Calculated properties

crystal, symmetry, system, theory, result
IF3, P-1, -, DFT (r2SCAN), theoretical smallest direct gap 2.123 eV
ordered Hg₀.₇₅Zn₀.₂₅S₀.₅Se₀.₅, #35, -, hybrid DFT (HSE06), theoretical smallest direct gap 0.635 eV; hole mass (harmonic mean over directions) 0.176 m_e
H2SO4, C2/c, -, DD-r²SCANH, theoretical smallest direct gap 11.77 eV
Ta₂MoO₈, #35, -, HSE06@PBE, theoretical smallest direct gap 3.234 eV
HfSn2PtS8, C2/m, -, HSE12s, theoretical smallest direct gap 1.671 eV
CuTeBiSe, #160, -, DFT (LDA), theoretical smallest direct gap 0.792 eV
CuAgB₂S₂Se₂, #5, -1.6% biaxial strain in the (010) plane, DFT (PBEsol), theoretical smallest direct gap 1.778 eV
In₂Sc₃BN₆, #6, -, DFT (r2SCAN), theoretical smallest direct gap 1.555 eV